r²SCAN gives Ga5Bi3O12 in Ia-3d an E(VB) − E(VB−1) of 0.00 eV.

r²SCAN gives α-Rh2As a zero-point lattice expansion ΔV/V of 0.36 % of volume, an average atomic volume at 300 K of 15.50 Å³/atom, a mass density at 300 K of 10.03 g cm⁻³, a static bulk modulus B0 of 209 GPa, a bulk modulus B at 0 K of 206 GPa and a bulk modulus B at 300 K of 201 GPa.

HSE06 gives AlHf2SiGe in Cm a mean atomic volume of 17.2 Å³/atom.

r2SCAN+rVV10 predicts that C8H4CuN4NiS4 in P42/mmc has a CIELAB lightness L* of 39, an a* value of 6, a yellowness (b*) of -15 and a chroma C* of 16.

r2SCAN+rVV10 gives InIrSe3 in R-3 an elastic stiffness constant C15 of 2.9 GPa.

r²SCAN gives Sm3SbO3 in C2/m a one-dimensional rms displacement of Sm atoms at 0 K of 0.033 angstrom, a one-dimensional rms displacement of Sb atoms at 0 K of 0.038 angstrom and a one-dimensional rms displacement of O atoms at 0 K of 0.058 angstrom.

r2SCAN with HSE06 band edges gives N on S's site in Cu2ZnSiTe2S2 in C2 (in the growth that favours it most) a defect formation energy of the 0 charge state for EF at the valence band edge of 3.04 eV and a defect formation energy of the -1 charge state for EF at the valence band edge of 3.26 eV.

r2SCAN+rVV10 predicts that AlAg2SbTe4 in I-4 (remark: has imaginary modes) has a lowest phonon frequency ω_min (imaginary shown as negative) of -24 cm⁻¹, a highest phonon frequency ω_max of 310 cm⁻¹ and a highest LO phonon frequency at Γ of 300 cm⁻¹.

HSE06 predicts that the (100) surface of FePdNi4 in C2/m (7.5 Å film) has an electron work function of 4.13 eV.

r²SCAN predicts that Nb2Ca2O7 in C2/m has a highest phonon frequency ω_max of 931 cm⁻¹, a highest LO phonon frequency at Γ of 929 cm⁻¹, a DOS-weighted average phonon frequency ωav of 358 cm⁻¹, a ΘD from the first moment of the phonon DOS of 687 K, a largest gap in the phonon spectrum of 148 cm⁻¹ and a vibrational zero-point energy of 66.6 meV/atom.

r2SCAN+rVV10 predicts that ScAuBaTe2Se in Cmcm has a me*[100] of 0.40 m_0, an electron effective mass along [010] of 1.3 m_0 and an electron m* (∥ c) of 1.4 m_0.

r²SCAN predicts that Zn5Cd2S5Te2 in R3m has a lowest optical phonon frequency at Γ (imaginary shown as negative) of 26.17 cm⁻¹.

HSE06+SOC gives the AlGaN (68.75% Al)–AlGaN (43.75% Al) heterointerface on a (0001) AlN substrate an Ec(second layer) - Ec(first layer) of -0.343 eV, a theoretical band gap of the first layer of 4.797 eV and a theoretical band gap of the second layer of 4.265 eV.

r2SCAN+U predicts that Cr2ZnO6 in C2/m (at 300 K) has an a-axis lattice thermal conductivity of 1.6 W/m-K, a κ_lat (b axis) of 2.2 W/m-K and a κ_lat (c axis) of 2.3 W/m-K.

r²SCAN gives Ag3MgSr3 in C2/m a zz component of the Mg electric-field-gradient tensor in its principal axis system of 0.08 ×10²¹ V/m², an EFG asymmetry parameter η at the Mg site of 0.19, an unsigned quadrupole coupling constant (QCC) of Mg of 0.391 MHz and a highest nuclear quadrupole resonance frequency of magnesium of 0.117 MHz.

PBEsol+DMFT at 600 K with a fixed double counting, paramagnetic gives Mn4Sm3SrO12 in Pm (double counting: fixed, bands: pbesol, kelvin: 600) (remark: 4f levels left out; 4f moments left out) a gap in the paramagnetic DMFT spectral function of 0.0 eV, a DMFT long-time local moment along one axis in the paramagnetic state, maximum over sites of 3.59 Bohr magnetons and a largest equal-time local moment ⟨m_z²⟩^(1/2) from dynamical mean-field theory (DMFT) of 3.76 Bohr magnetons.

r2SCAN+rVV10 predicts that Bi2Se(0001) surface in P-3m1 (Se-terminated, with Bi beneath and, on the other side, Bi-terminated, with Bi and Bi beneath) has a mean specific surface energy of 0.23 J/m2 and a mean direction-averaged surface stress (tensile positive) of 0.6 N/m.

r²SCAN gives AlZrB4 in Pmmm (1 + 1 superlattice) a mean atomic volume of 9.4 Å³/atom.

r²SCAN predicts that SnAlCr2Ti4 in P-4m2 has a maximum local magnetic moment of 3.25 Bohr magnetons, a saturation magnetization of 0.08 T and a magnitude of the spin polarization at the Fermi level of 78 %.

r²SCAN gives In3GaAl2P2As4 in P1 an electron effective mass m* of 0.09 m_0.

r2SCAN+SOC predicts that p-type carriers in LuTlS2 in R-3m has a 900 K Seebeck coefficient when doped to 1e+18 carriers per cubic centimeter of 532 uV/K, a 900 K Seebeck coefficient when doped to 1e+19 carriers per cubic centimeter of 337 uV/K and a 900 K Seebeck coefficient when doped to 1e+20 carriers per cubic centimeter of 158 uV/K.

r²SCAN gives Be2Si2As3P in C2 (at 600 K) an a-axis lattice thermal conductivity of 38 W/m-K, a κ_lat (b axis) of 37 W/m-K and a κ_lat (c axis) of 36 W/m-K.

r²SCAN gives Zn16IrZr2 in R3m a mean Bader basin volume V_Bader of Zr of 16.5 Å³, a mean Bader basin volume V_Bader of Ir of 20.7 Å³ and a mean Bader basin volume V_Bader of Zn of 14.1 Å³.

r2SCAN+rVV10 gives ZnPtSc in Cmcm a B0 of 138 GPa.

r2SCAN+rVV10 predicts that titanium nitride (110)/ML titanium trisulfide (remark: the sheet didn't stay whole) has an unrelaxed work of adhesion of 2.83 J/m2, a vertical distance between the monolayer and the surface of 2.38 angstrom, a contact work function of 3.07 eV and a change in vacuum level upon adsorption of the 2D material of 1.94 eV.

PBEsol gives SnCo2Mn in P4/mmm a density of electronic states g(E) within roughly 0.4 eV on either side of the Fermi level of 0.563 states/eV per atom, a spin polarisation in the vicinity of the Fermi level of 30.46 %, a VRH shear modulus G of 86.84 GPa, an E_VRH of 226.1 GPa, a stiffness matrix element C11 of 312.4 GPa and a stiffness matrix element C12 of 89.49 GPa.

r2SCAN+rVV10 predicts that the (111) surface of Cs2IrCl6 in Fm-3m (ending in Cs over 3 Cl) has an average surface stress (fxx + fyy)/2 (positive in tension) of 0.1 N/m.

r2SCAN+rVV10 gives C29H33BNO2P in P1 a zz component of the N electric-field-gradient tensor in its principal axis system of -11.7 ×10²¹ V/m², an EFG asymmetry parameter η at the N site of 0.08, an unsigned quadrupole coupling constant (QCC) of N of 5.78 MHz and a highest nuclear quadrupole resonance frequency of nitrogen of 4.45 MHz.

r²SCAN gives Au2MgO4 in I4_1/amd a magnetic moment per atom of 0.00 μB/atom.

r²SCAN gives GaAlAg2O4 in R-3m (1 + 1 superlattice) an electron effective mass m* of 0.41 m_0.

r²SCAN gives YSrBa2O4 in P2/m a nearest-neighbour Y–O distance of 2.33 angstrom, a nearest-neighbour Sr–O distance of 2.54 angstrom and a nearest-neighbour Ba–O distance of 2.71 angstrom.

r2SCAN+rVV10 predicts that NiGeS3 in C2/m has an electron effective mass m* of 0.70 m_0.